At the hybrid DFT (HSE06) level, BeSi₆C₆ (P3̄m1) shows a unit cell volume of 139.8 Å³, a number of atoms in the cell of 13 and a volume per atom of 10.75 Å³.
At the DFT (LDA) level, Fe2GeO4 (Fd-3m) shows a unit cell volume of 559.4 Å³ and a number of formula units Z of 8.
At the DFT-PBEsol level, YCo2SiSb (I4mm) shows a unit cell volume of 163.5 Å³ and a number of atoms in the cell of 10.
At the HSE06+D3(BJ) level, Mo₃S₃Se₂Te (Cm) shows a unit cell volume (18 atoms) of 332.2 Å³ and a volume per atom of 18.45 Å³.
According to PET-OMat-S (machine-learned potential), Cr₂MoWN₄ (P2/m) has a unit cell volume of 74.44 Å³, a number of formula units Z of 1 and a volume per atom of 9.305 Å³.
According to LAK, fcc Ru has a unit cell volume of 56.57 Å³ and a number of atoms in the cell of 4.
At the DFT-PBE level, AgInSSe (I2₁2₁2₁) shows a unit cell volume (Z = 4) of 431.6 Å³ and a volume per atom of 26.98 Å³.
According to DFT-PBE, ordered Sn₀.₅Ge₀.₅O₂ (P4̄2₁m) has a unit cell volume (12 atoms) of 136.0 Å³ and a volume per atom of 11.33 Å³.